r²SCAN with HSE06 band edges run on AgZnPO4 (space group P21/c, No. 14), substitutional Ho impurity at the Ag site, growth conditions most conducive to defect formation (remark: further charges may be stable) finished: charge-state +2 formation energy (EF at the VB maximum) = 0.01 eV
r²SCAN run on SrEr2S4 (space group No. 62), at 300 K finished: cubic anharmonic force as a percentage of the harmonic force at classical thermal displacements = 18, percentage contribution of four-phonon processes to the scattering of heat-carrying phonons = 7, Wigner coherence term as a percentage of total κL = 7